DFT results

monoclinic HoP5O14 [C2/c, #15]; HSE06 (remark: 4f levels left out); calculated least direct gap 7.56 eV
Ga2TeSeS [Cc]; HSE06; calculated least direct gap 2.30 eV
Sr2PdSe [I4_1/amd, #141]; HSE06; calculated least direct gap 1.52 eV; calculated band gap with spin-orbit coupling 1.39 eV
BaLaAuS3 [Cmcm, #63]; r²SCAN+rVV10; calculated least direct gap 2.13 eV
Ti4V(PO4)6 [R-3, #148]; HSE06; calculated least direct gap 2.23 eV
NaFeGaH6 [P312, #149]; HSE06; calculated least direct gap 3.44 eV; calculated band gap with spin-orbit coupling 3.40 eV
NaBaP3O9 [P2_12_12_1, #19], at the r²SCAN equilibrium geometry; HISS; calculated least direct gap 8.54 eV
CsPuTaO6 [Imma, #74]; HSE06; calculated least direct gap 2.46 eV
BaMnB2O5 [P2_1/c, #14]; HSE06; calculated least direct gap 4.30 eV
Sr3Sc2Ge3O12 [Ia-3d, #230]; HSE06; calculated least direct gap 5.24 eV; calculated band gap with spin-orbit coupling 5.24 eV
KBiZn2Se4 [P-3m1, #164]; HSE06; calculated least direct gap 2.34 eV; calculated band gap with spin-orbit coupling 1.43 eV; density 5.35 g/cm³; energy above competing phases 69 meV/atom
LiPuN2 [I4_1/amd, #141]; HSE06; calculated least direct gap 0.26 eV